First-principles data

formula  space group  method  result
Fr3 Nd1 O6 Sb2  P-3m1  r²SCAN  shortest Sb–O distance 1.95 Å; shortest Nd–O distance 2.40 Å; shortest Fr–O distance 3.21 Å
Ru2CoAl3  Cmmm  SevenNet-l3i5 (machine-learned potential)  bulk modulus B 224 GPa
In1 K3 Pa2 Te6  C2/m  r²SCAN+rVV10 shifted to the HSE06 gap  long-wavelength refractive index 2.72; ε_inf 7.40; index of refraction at 589 nm 2.86; long-wavelength birefringence 0.521; birefringence at 589 nm 0.471; direct absorption onset at α = 1 μm⁻¹ 1.19 eV
Cu1 Rb2 S4 V1  Fddd  r²SCAN+rVV10  cohesive energy per atom 4.09 eV per atom